{"formula": "La₂PtO₄", "sg": "Cmce, orthorhombic", "xc": "r2SCAN+rVV10", "density [g/cm³]": 8.45, "energy above competing phases [meV/atom]": 40, "cohesive energy [eV/atom]": 6.57}
{"formula": "Ba2Bi", "sg": "I4/mmm", "xc": "PBEsol", "density [g/cm³]": 6.244, "mean distance to the nearest neighbour [Å]": 3.575, "lattice constant a [Å]": 5.200, "lattice constant c [Å]": 19.03, "mean distance from the Bi site to its 9 nearest neighbours [Å]": 3.691}
{"formula": "Ga3Al2N2As3", "sg": "I-4m2", "xc": "r2SCAN", "density [g/cm³]": 4.973, "mean distance to the nearest neighbour [Å]": 2.178, "lattice constant a [Å]": 3.674, "lattice constant c [Å]": 25.52, "mean distance from the As site to its 4 nearest neighbours [Å]": 2.377}
{"formula": "amorphous Hf₀.₅₂La₀.₄₈O₁.₇₆", "xc": "r2SCAN+rVV10", "remark": "a learned potential made the glass", "density [g/cm³]": 7.703, "Young's modulus [GPa]": 98.733, "mean coordination of the cations": 6.527, "mean bond length [Å]": 2.307, "formation energy [eV/atom]": -3.755}
{"formula": "Sr₂Ni₃PtSn₄", "sg": "P4̄m2, tetragonal", "xc": "r2SCAN", "density [g/cm³]": 7.96}
{"formula": "V₁₁Fe", "sg": "Immm, orthorhombic", "xc": "r2SCAN", "density [g/cm³]": 6.52}
{"formula": "Fe3CoPt2", "sg": "P2/m", "xc": "PBEsol", "density [g/cm³]": 13.55, "mean distance to the nearest neighbour [Å]": 2.472, "lattice constant a [Å]": 4.395, "lattice constant b [Å]": 2.707, "lattice constant c [Å]": 6.397, "β of the conventional cell [°]": 96.83}
{"formula": "GdCo₂In", "sg": "Pmma, orthorhombic", "xc": "r2SCAN", "density [g/cm³]": 8.79, "energy above competing phases [meV/atom]": 39, "cohesive energy [eV/atom]": 4.24, "states at Fermi level [per eV per atom]": 0.60}
{"formula": "W₃CoB₃", "sg": "Cmcm, orthorhombic", "xc": "r2SCAN", "density [g/cm³]": 14.95, "energy above competing phases [meV/atom]": -12, "cohesive energy [eV/atom]": 7.16, "states at Fermi level [per eV per atom]": 0.38}
{"formula": "In₃Ga₂Sb₃Te₃", "sg": "Pmm2, orthorhombic", "xc": "r2SCAN", "density [g/cm³]": 5.418, "mean distance to the nearest neighbour [Å]": 2.697, "lattice constant a [Å]": 4.431, "lattice constant b [Å]": 13.49, "lattice constant c [Å]": 6.317, "mean distance from Ga to its 4 nearest neighbours [Å]": 2.669}
{"formula": "ZrB8", "sg": "I4/mmm", "xc": "r2SCAN", "density [g/cm³]": 3.33, "energy above competing phases [meV/atom]": 299, "cohesive energy [eV/atom]": 6.19, "states at Fermi level [per eV per atom]": 0.19}
{"formula": "Sn₃SiO₈", "sg": "Immm, orthorhombic", "xc": "r2SCAN", "density [g/cm³]": 6.45, "energy above competing phases [meV/atom]": 130, "cohesive energy [eV/atom]": 5.09}
{"formula": "Na₂K₂SSe", "sg": "P4mm, tetragonal", "xc": "HSE06", "density [g/cm³]": 2.188, "mean distance to the nearest neighbour [Å]": 2.852, "lattice constant a [Å]": 4.744, "lattice constant c [Å]": 7.931, "mean distance from the K site to its 4 nearest neighbours [Å]": 3.146}
{"formula": "amorphous Zn₀.₆₂In₀.₁₇Ge₀.₁₅Ga₀.₀₆O₁.₂₆₅", "xc": "r2SCAN+rVV10", "remark": "a learned potential made the glass", "density [g/cm³]": 5.67}
{"formula": "Sc4ZrAg5", "sg": "P4/mmm", "xc": "r2SCAN", "density [g/cm³]": 6.744, "mean distance to the nearest neighbour [Å]": 2.950, "lattice constant a [Å]": 3.401, "lattice constant c [Å]": 17.25, "mean distance from the Ag site to its 8 nearest neighbours [Å]": 2.960}
{"formula": "SnV₆O₁₂", "sg": "R3̄, rhombohedral", "xc": "r2SCAN+U", "density [g/cm³]": 5.36}